[r2SCAN meta-GGA] Os2B in P63/mmc: volume = 11.6 Å3/atom
[DFT (PBEsol)] Al2 Mo3 Ti3 in R32: volume = 15.4 Å3/atom
[r²SCAN+rVV10] LuOBr in Pmmn: total magnetic moment per atom = 0.00 μB per atom
[r²SCAN+rVV10] As2 Ga1 K2 Na1 in Ibam: density = 3.31 g cm⁻³, decomposition energy ΔE_d (compound minus competing phases) = -48 meV atom⁻¹, cohesion energy = 2.67 eV/atom [experiment: density = 3.25 g/cm³ (X-ray density)]
[r²SCAN+U] Cl1 F2 V1 in Cc: bulk modulus = 42 GPa
[DFT (PBEsol)] calcite-type lutetium orthoborate: ΔH_f = -3.14 eV/atom
[r2SCAN meta-GGA] KCoSi2O6 in C2: density = 2.70 g cm⁻³, decomposition energy ΔE_d (compound minus competing phases) = 107 meV atom⁻¹, cohesion energy = 5.57 eV/atom
[r²SCAN+rVV10] Li1 Ni1 Sn1 Y1 in F-43m: volume = 17.2 Å3/atom
[r2SCAN meta-GGA] Cr1 F6 Tl2 in P-3m1: density = 6.75 g cm⁻³, cohesion energy = 3.93 eV/atom
[r2SCAN meta-GGA] Cr1 Cs2 O4 Rb1 in P2_1: density = 4.43 g cm⁻³, decomposition energy ΔE_d (compound minus competing phases) = 3 meV atom⁻¹, cohesion energy = 4.13 eV/atom
[r²SCAN+rVV10] Nb2 S2 Ta3 in I4/mmm: density = 11.02 g cm⁻³, decomposition energy ΔE_d (compound minus competing phases) = -9 meV atom⁻¹, cohesion energy = 7.08 eV/atom, total density of states (TDOS) at E_F = 0.42 per eV per atom
[r2SCAN meta-GGA] Au2 Bi1 Ca2 in Cmmm: ΔH_f = -0.86 eV/atom